Computed values

According to PBEsol+DMFT, Hf2Pt2Co2ZnGa (P-4m2) (at 6 GPa) has an electronic heat capacity coefficient γ of 22.640 mJ/(mol K²).
According to r2SCAN, AsPSc2 (R-3m) has a lowest optical phonon at the zone centre (negative if imaginary) of 189.6 cm⁻¹, a mean linear thermal expansion coefficient at 300 K of 9.612 10⁻⁶/K, a thermal expansion coefficient across the c axis at 300 K of 9.723 10⁻⁶/K, a thermal expansion coefficient along the c axis at 300 K of 9.391 10⁻⁶/K, a mean Grüneisen parameter at 300 K of 1.456 and a heat capacity at constant pressure at 300 K of 92.12 J/(mol K).
At the r2SCAN level, FeGeHSc (P4/nmm) shows an energy above hull of 0.0 meV/atom, a cohesive energy of 4.28 eV/atom, a states at Fermi level of 0.34 per eV per atom, an unenhanced Sommerfeld coefficient of 3.24 mJ/(mol K²) and a density of 5.74 g/cm³.
At the LDA level, CrNb (Pm-3m) shows a mean linear thermal expansion coefficient at 300 K of 6.523 10⁻⁶/K, a mean Grüneisen parameter at 300 K of 1.702, a heat capacity at constant pressure at 300 K of 47.28 J/(mol K) and an entropy at 298.15 K of 55.08 J/(mol K).
According to r2SCAN+U, CoGa(BO3)2 (R-3) has an isochoric heat capacity (50 K) of 7 J/(mol K), an isochoric heat capacity (100 K) of 36 J/(mol K), an isochoric heat capacity (200 K) of 102 J/(mol K), an isochoric heat capacity (298 K) of 145 J/(mol K), an isochoric heat capacity (600 K) of 207 J/(mol K) and an isochoric heat capacity (1000 K) of 232 J/(mol K).
According to PBEsol+DMFT, Mg2RhAl3 (R-3m) has an electronic heat capacity coefficient γ of 4.536 mJ/(mol K²).
At the PBEsol+DMFT level, S2Se2Ti5 (C2/m) shows an electronic heat capacity coefficient γ of 20.574 mJ/(mol K²).
At the r2SCAN level, As3Sc4Te (Cmmm) shows a vibrational entropy (50 K) of 19.2 J/(mol K), a vibrational entropy (100 K) of 77.6 J/(mol K), a vibrational entropy (200 K) of 182.4 J/(mol K), a vibrational entropy (298 K) of 255.2 J/(mol K), a vibrational entropy (600 K) of 389.6 J/(mol K) and a vibrational entropy (1000 K) of 491.2 J/(mol K).
Experiment gives NbB (Cmcm) a Sommerfeld coefficient of 1.55 mJ/(mol K²) and a density of 7.6 g/cm³ (Bf, orthorhombic). At the r2SCAN level, CrB-type niobium monoboride (NbB) (Cmcm) shows an energy above hull of 0.0 meV/atom, a cohesive energy of 7.16 eV/atom, a states at Fermi level of 0.23 per eV per atom, an unenhanced Sommerfeld coefficient of 1.10 mJ/(mol K²) and a density of 7.54 g/cm³.
According to r2SCAN, Mn2Ta3W (P4/mmm) has an energy above hull of 57 meV/atom, a cohesive energy of 6.45 eV/atom, a states at Fermi level of 0.67 per eV per atom, an unenhanced Sommerfeld coefficient of 9.54 mJ/(mol K²), a density of 15.32 g/cm³ and a formation energy with spin-orbit coupling of -0.074 eV/atom.
According to r2SCAN, non-crystalline Co85Ga5B10 (remark: a learned potential made the glass; some cells are partly ordered) has a vibrational entropy at 300 K of 3.36 k_B per atom and a zero-point energy of 41.7 meV/atom.
At the r2SCAN level, GaNi3Ta2 (P6_3/mmc) shows an energy above hull of 32 meV/atom, a cohesive energy of 5.79 eV/atom, a states at Fermi level of 0.97 per eV per atom, an unenhanced Sommerfeld coefficient of 13.80 mJ/(mol K²), a density of 12.73 g/cm³ and a formation energy with spin-orbit coupling of -0.335 eV/atom.